Crystal	Symmetry	Method	Result
PbMg15Ge8Si8N32	P1	r²SCANh	volume of the conventional unit cell (64 atoms) 720.0 Å³
Ru2Ta2C3	C2/m	HSE03	volume of the conventional unit cell 163.1 Å³; number of formula units Z 2
CoPtNi6	Pmm2	PET-OMat-S (machine-learned potential)	volume of the conventional unit cell (Z = 1) 92.00 Å³; volume per atom 11.50 Å³
SrAc2ThO6	P-3m1	r2SCAN	volume of the conventional unit cell (10 atoms) 171.8 Å³
HfIrZn	Cmcm	r2SCAN	volume of the conventional unit cell (Z = 4) 200.8 Å³
ScIrRhSi2	I-4m2	HSE06	volume of the conventional unit cell 153.7 Å³; number of formula units Z 2; volume per atom 15.37 Å³
AlGaSe2Te	R3m	rev-vdW-DF2	volume of the conventional unit cell (hexagonal axes, 15 atoms) 380.1 Å³
SiTeS	I212121	r2SCAN	volume of the conventional unit cell 344.0 Å³; number of atoms in the cell 12
La3LuCo4Sn2	Amm2	PET-OMat-S (machine-learned potential)	volume of the conventional unit cell (20 atoms) 431.4 Å³; volume per atom 21.57 Å³
Sc8VCu2	C2/m	MACE-MPA-0 (machine-learned potential)	volume of the conventional unit cell 462.3 Å³; number of formula units Z 2; volume per atom 21.01 Å³
Y2NiZn	Fm-3m	PET-OMat-S (machine-learned potential)	volume of the conventional unit cell 334.5 Å³; number of atoms in the cell 16; volume per atom 20.90 Å³
ditellurium iodide	P4/nmm	r²SCAN+rVV10	volume of the conventional unit cell (6 atoms) 223.7 Å³
Hf3ZrO	Pm-3m	r2SCAN	volume of the conventional unit cell (5 atoms) 91.55 Å³
Ti2CS	P63/mmc	r²SCANh	volume of the conventional unit cell (8 atoms) 98.80 Å³
SrCu2O3	Cmmm	SevenNet-l3i5 (machine-learned potential)	volume of the conventional unit cell (Z = 2) 163.2 Å³; volume per atom 13.60 Å³
calcium fluoride	P4/mmm	PBEsol	volume of the conventional unit cell (3 atoms) 40.30 Å³
Ir2AgAuSn8	I4/mmm	optB88-vdW	volume of the conventional unit cell (24 atoms) 578.2 Å³
FeSi-type osmium monosilicide	-	PET-MAD-S 1.6 (machine-learned potential)	volume of the conventional unit cell 107.5 Å³; number of formula units Z 4
W5RuIr4	P4/mmm	r2SCAN	volume of the conventional unit cell (10 atoms) 148.5 Å³
Zn3Ta2O8	C2/c	r²SCAN+rVV10	volume of the conventional unit cell 630.2 Å³; number of formula units Z 4
L12 TaIr3	-	OFR2	volume of the conventional unit cell (Z = 1) 58.88 Å³
Pd2AuGaO5	Pm	r2SCAN	volume of the conventional unit cell (18 atoms) 230.2 Å³
Be2BC	P-3m1	r2SCAN	volume of the conventional unit cell (Z = 2) 52.48 Å³; volume per atom 6.560 Å³
CaIrPtGe2	P4/nmm	SevenNet-0 (machine-learned potential)	volume of the conventional unit cell 187.9 Å³; number of formula units Z 2
SrSn2Cl6	Amm2	r²SCAN+rVV10	volume of the conventional unit cell (Z = 2) 464.2 Å³
rock-salt ZrC	Fm-3m	PBEsol	volume of the conventional unit cell (Z = 4) 101.7 Å³; volume per atom 12.71 Å³
La3Si4Sn2	C2/m	PBEsol	volume of the conventional unit cell (Z = 2) 431.0 Å³; volume per atom 23.94 Å³
LaPdAgZn	R3m	r2SCAN	volume of the conventional unit cell (hexagonal axes) 259.4 Å³; number of atoms in the cell 12
Na2FeTcF8	Cmmm	r²SCAN+U	volume of the conventional unit cell 326.4 Å³; number of atoms in the cell 24; volume per atom 13.60 Å³
YFeIrSi2	I-4m2	r²SCAN+rVV10	volume of the conventional unit cell (Z = 2) 155.4 Å³
vanadium(III) oxychloride	Pmmn	BEEF-vdW	volume of the conventional unit cell (6 atoms) 105.3 Å³
La2Pd2Tl	P4/mbm	MACE-MPA-0 (machine-learned potential)	volume of the conventional unit cell 254.8 Å³; number of atoms in the cell 10